Calculated properties

Crystal & Space group & Functional & Result \\
\hline
PuHgFrSe3 & Cmcm, No. 63 & r2SCAN+rVV10 shifted to the HSE06 gap & long-wavelength refractive index 2.44; ε∞ 5.95; index of refraction at 589 nm 2.81; zero-frequency electronic birefringence Δn(0) 0.230; birefringence at 589 nm 0.493; threshold energy for direct absorption of 1 per micrometer 1.88 eV \\
BiCa2O4 & Fd-3m, No. 227 & r2SCAN shifted to the HSE06 gap & long-wavelength refractive index 2.29; ε∞ 5.23; index of refraction at 589 nm 1.79; threshold energy for direct absorption of 1 per micrometer 1.32 eV; calculated E_onset − Eg 0.29 eV; threshold energy for direct absorption of 10 per micrometer 1.55 eV \\
TaK3Te2S2 & Fmm2, No. 42 & r2SCAN+rVV10 shifted to the HSE06 gap & long-wavelength refractive index 2.19; ε∞ 4.80; index of refraction at 589 nm 2.41; zero-frequency electronic birefringence Δn(0) 0.153; birefringence at 589 nm 0.341; threshold energy for direct absorption of 1 per micrometer 2.39 eV \\
V3In2Cl8 & C2/m, No. 12 & r2SCAN+U+rVV10 shifted to the HSE06 gap & long-wavelength refractive index 1.92; ε∞ 3.69; index of refraction at 589 nm 1.98; zero-frequency electronic birefringence Δn(0) 0.028; birefringence at 589 nm 0.029; Abbe no. 20 \\
LaZn3P3 & Pnma & r2SCAN shifted to the HSE06 gap & long-wavelength refractive index 3.63; ε∞ 13.2; index of refraction at 589 nm 4.26; zero-frequency electronic birefringence Δn(0) 0.131; birefringence at 589 nm 0.241; threshold energy for direct absorption of 1 per micrometer 1.05 eV \\
Na3VBO7P & P21/m, No. 11 & r2SCAN+U shifted to the HSE06 gap & long-wavelength refractive index 1.63; ε∞ 2.66; index of refraction at 589 nm 1.65; zero-frequency electronic birefringence Δn(0) 0.081; birefringence at 589 nm 0.091; Abbe no. 44 \\
C36H30N4 & P-1, No. 2 & r2SCAN+rVV10 shifted to the HSE06 gap & long-wavelength refractive index 2.20; ε∞ 4.83; zero-frequency electronic birefringence Δn(0) 0.768; birefringence at 589 nm 1.251; threshold energy for direct absorption of 1 per micrometer 1.06 eV \\
Cs3HF2 & P-3m1 & r2SCAN+rVV10 shifted to the HSE06 gap & long-wavelength refractive index 1.60; ε∞ 2.54; index of refraction at 589 nm 1.62; zero-frequency electronic birefringence Δn(0) 0.005; birefringence at 589 nm 0.005; Abbe no. 38 \\